Calculations on SnSi4C (space group Imm2, #44) with HISS yield an arithmetic mean of the Voigt and Reuss shear moduli of 76.43 GPa, a Young's modulus (Voigt–Reuss–Hill average) of 187.4 GPa, a ν_H of 0.226, an empirical-model Hv of 11.54 GPa, an isotropic aggregate V_P of 7.643 km/s and a transverse acoustic velocity v_T in polycrystalline form of 4.547 km/s.
With PBEsol, we obtain for CsZnBiBr6 (space group P312, #149) an arithmetic mean of the Voigt and Reuss shear moduli of 4.70 GPa, a Young's modulus (Voigt–Reuss–Hill average) of 12.65 GPa, an elastic stiffness constant C11 of 24.47 GPa, an elastic stiffness constant C12 of 13.35 GPa and an elastic stiffness constant C13 of 9.92 GPa.
With SevenNet-0 (machine-learned potential), we obtain for TaPd2Ni (space group I4/mmm) an arithmetic mean of the Voigt and Reuss shear moduli of 39.87 GPa, a Young's modulus (Voigt–Reuss–Hill average) of 112.0 GPa, an elastic stiffness constant C11 of 226.2 GPa, an elastic stiffness constant C12 of 211.3 GPa, an elastic stiffness constant C13 of 160.0 GPa and an elastic stiffness constant C33 of 260.4 GPa.
With MACE-MPA-0 (machine-learned potential), we obtain for Pt5Ge (space group C2/m) an arithmetic mean of the Voigt and Reuss shear moduli of 43.05 GPa, a Young's modulus (Voigt–Reuss–Hill average) of 121.1 GPa, a ν_H of 0.406, an isotropic aggregate V_P of 3.839 km/s, a transverse acoustic velocity v_T in polycrystalline form of 1.525 km/s and a Debye temperature derived from elastic moduli of 205.6 K.
Calculations on Ta2Au2C (space group R-3m) with MACE-MPA-0 (machine-learned potential) yield an arithmetic mean of the Voigt and Reuss shear moduli of 48.35 GPa, a Young's modulus (Voigt–Reuss–Hill average) of 130.9 GPa, an elastic stiffness constant C11 of 237.9 GPa, an elastic stiffness constant C12 of 108.2 GPa, an elastic stiffness constant C13 of 105.5 GPa and an elastic stiffness constant C33 of 229.6 GPa.
With r2SCAN, we obtain for Ru2Co2Cu2AlGa (space group P4mm, #99) (1 + 1 superlattice) (remark: doubtful) an arithmetic mean of the Voigt and Reuss shear moduli of 80.15 GPa, a Young's modulus (Voigt–Reuss–Hill average) of 211.5 GPa, an elastic stiffness constant C11 of 239.6 GPa, an elastic stiffness constant C12 of 179.9 GPa, an elastic stiffness constant C13 of 167.8 GPa and an elastic stiffness constant C33 of 246.9 GPa.
Calculations on K2BaCdBiSb (space group I2_12_12_1, #24) with SevenNet-l3i5 (machine-learned potential) yield an arithmetic mean of the Voigt and Reuss shear moduli of 5.10 GPa, a Young's modulus (Voigt–Reuss–Hill average) of 13.52 GPa, a ν_H of 0.326, an isotropic aggregate V_P of 2.096 km/s, a transverse acoustic velocity v_T in polycrystalline form of 1.065 km/s and a Debye temperature derived from elastic moduli of 103.4 K.
With PET-OMat-S (machine-learned potential), we obtain for Y3PdZn2 (space group P4/mmm, #123) an arithmetic mean of the Voigt and Reuss shear moduli of 31.58 GPa, a Young's modulus (Voigt–Reuss–Hill average) of 81.80 GPa, an elastic stiffness constant C11 of 104.6 GPa, an elastic stiffness constant C12 of 51.44 GPa, an elastic stiffness constant C13 of 46.96 GPa and an elastic stiffness constant C33 of 99.40 GPa.
With PBEsol, we obtain for B2NP (space group Pmn21) an arithmetic mean of the Voigt and Reuss shear moduli of 205.3 GPa, a Young's modulus (Voigt–Reuss–Hill average) of 473.8 GPa, a ν_H of 0.154, an empirical-model Hv of 31.00 GPa and an isotropic aggregate V_P of 12.46 km/s.
With BLYP, we obtain for Tl2O6BrCl (space group R3m, #160) an arithmetic mean of the Voigt and Reuss shear moduli of 5.98 GPa, a Young's modulus (Voigt–Reuss–Hill average) of 15.52 GPa, an elastic stiffness constant C11 of 32.08 GPa, an elastic stiffness constant C12 of 14.76 GPa and an elastic stiffness constant C13 of 9.35 GPa.
Calculations on CaAg3B (space group P-6m2) with MACE-MPA-0 (machine-learned potential) yield an arithmetic mean of the Voigt and Reuss shear moduli of 17.68 GPa, a Young's modulus (Voigt–Reuss–Hill average) of 48.37 GPa, an elastic stiffness constant C11 of 104.1 GPa, an elastic stiffness constant C12 of 46.11 GPa, an elastic stiffness constant C13 of 41.35 GPa and an elastic stiffness constant C33 of 86.14 GPa.
Calculations on Ti2Ni5Pd (space group I4/mmm, #139) with MACE-MPA-0 (machine-learned potential) yield an arithmetic mean of the Voigt and Reuss shear moduli of 92.86 GPa, a Young's modulus (Voigt–Reuss–Hill average) of 239.3 GPa, a highest zone-center phonon frequency of the computed cell of 275.9 cm-1, a mixing energy relative to TiPd3 and TiNi3 in the Pm-3m structure of 41.05 meV/atom, a ν_H of 0.289 and an isotropic aggregate V_P of 6.140 km/s.
With MACE-MPA-0 (machine-learned potential), we obtain for Ti4Mg3 (space group I4/mmm, #139) an arithmetic mean of the Voigt and Reuss shear moduli of 26.50 GPa, a Young's modulus (Voigt–Reuss–Hill average) of 70.52 GPa, an elastic stiffness constant C11 of 158.6 GPa, an elastic stiffness constant C12 of 5.81 GPa, an elastic stiffness constant C13 of 46.77 GPa and an elastic stiffness constant C33 of 109.3 GPa.
With PET-OMat-S (machine-learned potential), we obtain for FeWP2 (space group P6_3/mmc, #194) an arithmetic mean of the Voigt and Reuss shear moduli of 91.00 GPa, a Young's modulus (Voigt–Reuss–Hill average) of 233.9 GPa, an elastic stiffness constant C11 of 278.2 GPa, an elastic stiffness constant C12 of 177.9 GPa, an elastic stiffness constant C13 of 121.1 GPa and an elastic stiffness constant C33 of 253.1 GPa.
With PBEsol, we obtain for MgSn2PbTe4 (space group P2/m, #10) an arithmetic mean of the Voigt and Reuss shear moduli of 25.07 GPa, a Young's modulus (Voigt–Reuss–Hill average) of 63.65 GPa, a ν_H of 0.269, an isotropic aggregate V_P of 3.454 km/s, a transverse acoustic velocity v_T in polycrystalline form of 1.941 km/s and a Debye temperature derived from elastic moduli of 205.7 K.
Calculations on Cd4SSe3 (space group P-4m2, #115) with PET-OMAD-S (machine-learned potential) yield an arithmetic mean of the Voigt and Reuss shear moduli of 14.98 GPa, a Young's modulus (Voigt–Reuss–Hill average) of 41.09 GPa, an elastic stiffness constant C11 of 78.76 GPa, an elastic stiffness constant C12 of 33.54 GPa, an elastic stiffness constant C13 of 47.59 GPa and an elastic stiffness constant C33 of 64.58 GPa.